First-principles data

Sr<sub>2</sub>CaRuO<sub>6</sub> (strontium calcium ruthenium oxide) in I4/m by PBEsol+SOC (remark: other calculations of this phase find no net moment) -> net moment per formula unit 1.94 μB
Li<sub>10</sub>Ca<sub>2</sub>O<sub>7</sub> (lithium calcium oxide) in P-3m1 by r²SCAN -> net moment per formula unit 0.00 μB
RbMnHfF<sub>7</sub> (rubidium manganese hafnium fluoride) in Cmcm by r2SCAN+U -> net moment per formula unit 0.00 μB
CuAlSn<sub>2</sub>P<sub>4</sub> (copper aluminum tin phosphide) in I-42m by r2SCAN+rVV10 -> net moment per formula unit 0.00 μB